Simulation summary

Compound & Theory & Remark & Result \\
\hline
KGa$_3$ (110) on SnSb$_2$Te$_4$ (0001) & r2SCAN+rVV10 & - & work of separation per unit area 0.57 J/m^2; minimum interfacial distance 2.69 Å; interfacial dipole shift -1.62 eV \\
P42/ncm AuBr(001) on Fm-3m YN(100) & r2SCAN+rVV10 & - & work of separation per unit area 0.357 J/m^2; minimum interfacial distance 3.01 Å; interfacial dipole shift 0.476 eV \\
Ni$_3$Se$_2$ (10$\bar{1}$1) on Sc$_2$C (0001) & r2SCAN+rVV10 & - & work of separation per unit area 2.99 J/m^2; minimum interfacial distance 2.57 Å; work function of Ni$_3$Se$_2$ minus that of Sc$_2$C 0.39 eV \\
Pm-3m SrTl(110) on P6/mmm YSi2(11-20) & r2SCAN+rVV10 & - & work of separation per unit area 1.11 J/m^2; minimum interfacial distance 2.80 Å; work function of SrTl minus that of YSi$_2$ -0.551 eV \\
NiSi$_2$ (111) on Li$_2$O (111) & r2SCAN+rVV10 & this method failed a lab check: work of separation & work of separation per unit area 0.901 J/m^2 \\
GaP (110) on Cu$_2$SiSe$_3$ (010) & r2SCAN+rVV10 & - & work of separation per unit area 1.64 J/m^2; minimum interfacial distance 2.20 Å; interfacial dipole shift -0.302 eV \\
TiTc (110) on TmAu (110) & r2SCAN+rVV10 & - & work of separation per unit area 3.27 J/m^2; minimum interfacial distance 2.80 Å; work function of TiTc minus that of TmAu 1.05 eV \\
Mg$_2$Si (110) on MgO (100) & r2SCAN+rVV10 & - & work of separation per unit area 0.49 J/m^2; minimum interfacial distance 2.10 Å; interfacial dipole shift 1.26 eV \\
WN (10$\bar{1}$0) on BaSi$_2$O$_5$ (100) & r2SCAN+rVV10 & this method failed a lab check: work of separation & work of separation per unit area 0.37 J/m^2 \\
Rh(001) on BaO(001) (rock salt structure) & r2SCAN+rVV10 & this method failed a lab check: a work of adhesion's change between two substrates & interface separation energy 1.23 J/m^2; W$_{adh}$ (upper limit 2 × metal surface energy) 1.23 J/m^2; Young–Dupré contact angle 127 deg \\
Pm-3m NiAl(110) on Fm-3m Cu(100), fit 2 & r2SCAN+rVV10 & - & work of separation per unit area 3.22 J/m^2; minimum interfacial distance 2.35 Å; work function of NiAl minus that of Cu 0.319 eV \\
Pnma TiSi(210) on Cmcm TiSi2(010) & r2SCAN+rVV10 & - & work of separation per unit area 3.17 J/m^2; minimum interfacial distance 2.40 Å; work function of TiSi minus that of TiSi$_2$ 0.53 eV \\
NiSi (111) on KAgO (110) & r2SCAN+rVV10 & this method failed a lab check: work of separation & work of separation per unit area 1.11 J/m^2 \\
CuCl (110) on MgO (100) & r2SCAN+rVV10 & - & work of separation per unit area 0.246 J/m^2; minimum interfacial distance 2.91 Å; interfacial dipole shift 0.0104 eV \\
ScAlO$_3$ (100) on ScNbO$_4$ (110) & r2SCAN+rVV10 & - & work of separation per unit area 1.83 J/m^2; minimum interfacial distance 1.99 Å; interfacial dipole shift -0.299 eV \\
La$_2$Hf$_2$O$_7$ (110) on La$_2$Zr$_2$O$_7$ (110) & r2SCAN+rVV10 & - & work of separation per unit area 2.84 J/m^2; minimum interfacial distance 2.08 Å; interfacial dipole shift 0.146 eV \\